Calculated properties

When monoclinic Sr3ScInSb4 (C2/m) is calculated with r²SCAN, the cell volume (36 atoms) is 1206 Å³.

When trigonal CaMn(SO4)2 (P-3m1) is calculated with r2SCAN+U, the cell volume is 156.1 Å³ and the number of atoms in the cell is 12.

When YTaMo3W (R3m) is calculated with MACE-MPA-0 (machine-learned potential), the cell volume (hexagonal axes, Z = 3) is 330.6 Å³ and the volume per atom is 18.37 Å³.

We ran r²SCAN on Sr3MgTcO6 (R-3c) and found that its cell volume (hexagonal axes, Z = 6) is 904.9 Å³.

When CsLu2Br7 (Cmmm) is calculated with PET-OMat-S (machine-learned potential), the cell volume (20 atoms) is 709.0 Å³.

We ran PBE on trigonal Pb3Ge2Sn (P3m1) and found that its cell volume is 211.5 Å³ and its number of formula units Z is 1.

We ran rev-vdW-DF2 on Sn4S2SeTe (Pm) and found that its cell volume is 220.8 Å³ and its number of atoms in the cell is 8.

We ran r2SCAN+U on orthorhombic Ba2FeSbO6 (Cmmm) and found that its cell volume (Z = 4) is 536.8 Å³.

We ran r²SCAN on Zr3Cd2B4 (P-3m1) and found that its cell volume (18 atoms) is 256.3 Å³.

We ran Stillinger-Weber (force field) on trigonal Hg3ZnS2Te2 (P3m1) and found that its cell volume is 222.0 Å³, its number of formula units Z is 1 and its volume per atom is 27.75 Å³.

When SnGeSi14 (P-42m) is calculated with PET-OMAD-S (machine-learned potential), the cell volume is 334.8 Å³, the number of formula units Z is 1 and the volume per atom is 20.92 Å³.

We ran PET-OMAD-S (machine-learned potential) on rhombohedral InGa5BN7 (R3m) and found that its cell volume (hexagonal axes) is 468.6 Å³ and its number of atoms in the cell is 42.

When β-magnesium hydride (Pa-3) is calculated with HSEsol, the cell volume is 108.2 Å³, the number of atoms in the cell is 12 and the volume per atom is 9.020 Å³.

We ran TM on orthorhombic Ge2Si (Imm2) (remark: doubtful: the cell isn't fully relaxed) and found that its cell volume is 258.1 Å³ and its number of atoms in the cell is 12.

We ran r²SCAN on AlB2-type scandium diboride and found that its cell volume is 30.15 Å³ and its number of atoms in the cell is 3.

We ran r²SCAN on orthorhombic distrontium silicide and found that its cell volume is 400.4 Å³ and its number of formula units Z is 4.

When monoclinic Sn2SiGe7 (Cm) is calculated with r²SCAN, the cell volume (20 atoms) is 495.7 Å³ and the volume per atom is 24.78 Å³.

When K2VO2(BO3) (Pm) is calculated with r²SCAN, the cell volume is 121.0 Å³ and the number of formula units Z is 1.

We ran SevenNet-0 (machine-learned potential) on trigonal Sc2GaAlN4 (P3m1) and found that its cell volume is 102.8 Å³ and its number of formula units Z is 1.

When trigonal In6As5Sb (P3m1) is calculated with PBEsol, the cell volume (Z = 1) is 350.9 Å³.

We ran WC on orthorhombic TaVW2 (Pmmm) and found that its cell volume (Z = 1) is 62.26 Å³.

We ran r²SCAN on Hf3Nb5Cu3 (I4mm) and found that its cell volume is 380.6 Å³ and its number of formula units Z is 2.

We ran rev-vdW-DF2 on trigonal Ge2ScGaTe5 (P3m1) and found that its cell volume (Z = 1) is 251.6 Å³ and its volume per atom is 27.96 Å³.

We ran r²SCAN on orthorhombic SrPdSe (Cmcm) and found that its cell volume (Z = 4) is 294.4 Å³.